First-principles data

r2SCAN with HSE06 band edges gives the Si(111)–Nb$_3$Sn interface (remark: this method failed its lab check) a Schottky barrier height for electrons of 0.36 eV and a Schottky barrier height for holes of 0.76 eV.
r2SCAN+rVV10 gives Ba$_2$Ca$_4$Bi$_3$F$_2$ (I4/mmm) a g(E$_F$) of 0.33 per eV per atom.
DFT (PBEsol) gives the (100) surface of MoNi$_8$ (I4/mmm) (slab thickness = 7.4 Å) an average nearest-neighbour interatomic distance of 2.411 Å, a z$_{max}$ − z$_{min}$ of the slab's atomic positions of 6.093 Å and a shortest interatomic distance of 2.373 Å.
r2SCAN+rVV10 predicts that a BaPdS$_2$(110)/t-ZrO$_2$(101) stack has an interface separation energy of 0.65 J m⁻², a minimum interfacial distance of 2.63 Å and an interfacial dipole of -1.21 eV.
r2SCAN+rVV10 with HSE06 band edges gives substitutional Al on the Ti site (Al$_{Ti}$) in TiS$_2$ (R$\bar{3}$m) (at the chemical potential limit most favorable to the defect) a formation energy at the VBM for charge state +1 of 1.67 eV, a formation energy at the VBM for charge state 0 of 1.01 eV and a formation energy at the VBM for charge state -1 of 1.01 eV.
r2SCAN meta-GGA gives Ti$_3$Rh$_{12}$Sn (P4/mmm) a mean Bader effective charge Q$_B$ of Ti of 1.57 e, a mean Bader effective charge Q$_B$ of Rh of -0.47 e and a mean Bader effective charge Q$_B$ of Sn of 0.88 e.
HSE06+SOC predicts that holes in ZnGa2Te3S (P1) has a max. power factor/τ (T = 300 K) of 9.7 ×10¹⁰ W/(m K² s), a max. power factor/τ (T = 600 K) of 30 ×10¹⁰ W/(m K² s) and a max. power factor/τ (T = 900 K) of 48 ×10¹⁰ W/(m K² s).
r2SCAN+U predicts that FeSnSbO$_6$ (P$\bar{3}$1c) has an E above hull of 122 meV per atom, a crystal density of 6.37 g/cm³ and an E$_{form}$ (SOC) of -1.660 eV per atom.
optB86b-vdW gives Sn substituting for Sb (next to 6 Te) in Sb4S3SeTe2 (Cm) (1 in 12) a calculated HOMO-LUMO energy gap ΔE$_{HL}$ of 0.000 eV.
r2SCAN meta-GGA predicts that Ni$_3$CrTe$_4$ (P$\bar{4}$3m) has a d ln μ/d ln V of the magnetic moment μ of 1.24 and a modulus of hydrostatic compression of 43.8 GPa.
HSE06 hybrid DFT gives Ti$_2$Ta$_2$Mn (Fmmm) a near-Fermi-level density of states (DOS, window half-width ≈ 0.4 eV) of 0.614 states/eV per atom.
r2SCAN meta-GGA gives YCoC (P42/mmc) a total magnetic moment per atom of 0.00 μ_B/atom.
r2SCAN meta-GGA predicts that Zr$_6$FeNi (Amm2) has a d ln μ/d ln V of the magnetic moment μ of 3.17 and a modulus of hydrostatic compression of 99.3 GPa.
PBEsol+DMFT predicts that MoMnFeZn (F$\bar{4}$3m) (-1.5% equibiaxial strain in (001)) has a max. long-lived d moment (PM state) of 0.913 μB, a largest equal-time local magnetic moment of any d shell of 2.136 μB and a quasi-particle mass in units of the bare band mass of 1.751.
r2SCAN+rVV10 predicts that GdNpCl$_6$ (C2) has a largest spin magnetic moment in an atom-centered sphere of 6.94 μB.
r2SCAN+SOC gives K2MgS2 (Ibam) a spin splitting ΔE$_{VB}$ of 0.00 meV, a spin-splitting coefficient α$_{VB}$ of 0.00 eV Å, a spin splitting Δ$_{CB}$ of 0.00 meV and a conduction-band spin-splitting coefficient α of 0.00 eV Å.
HSE06 hybrid DFT predicts that a Sn-on-Ga antisite (Sn$_{Ga}$) in Ga$_4$SnO$_7$ (Pmn2$_1$) (Wyck. 4b, frac. coords. 0.24 0.68 0.02) has a trap level E$_t$ − E$_v$ (1−/1+) of 2.54 eV and a trap depth E$_c$ − E$_t$ (1−/1+) of 1.36 eV.
r2SCAN meta-GGA predicts that Mn$_3$Fe (I4/mmm) has a total magnetic moment per atom of 1.37 μ_B/atom.
r2SCAN meta-GGA predicts that the (001) surface of Eu$_4$In$_2$N (I4$_1$/amd) has an E$_{surf}$ of 0.68 J m⁻².
r2SCAN meta-GGA gives double perovskite Sr$_2$CuWO$_6$ a separation of the two highest valence bands in the VBM spin channel of 0.32 eV.
r2SCAN meta-GGA predicts that MgCN$_2$ (R$\bar{3}$m) (pressure: 8 GPa) has a harmonic average of the effective mass of holes over crystal directions of 1.095 m_0.
r2SCAN meta-GGA gives Sc$_2$SbSe (Pmmn) an a-axis plasma energy of 2.8 eV, a ħω_p,b of 3.9 eV and a c-axis plasma frequency of 3.0 eV.
r2SCAN+SOC gives Cs$_2$MgGeS$_4$ (Fddd) a spin splitting ΔE$_{VB}$ of 0.00 meV, a spin-splitting coefficient α$_{VB}$ of 0.00 eV Å, a spin splitting Δ$_{CB}$ of 0.00 meV and a conduction-band spin-splitting coefficient α of 0.00 eV Å.
r2SCAN+U gives PbCoOsO$_6$ (P312) a number of 5d electrons per osmium atom in filled states of 4.9, a band center ε_5d − E$_{VBM}$ of occupied Os states of -5.70 eV, a number of 2p electrons per oxygen atom in filled states of 4.8 and a band center ε_2p − E$_{VBM}$ of occupied O states of -4.04 eV.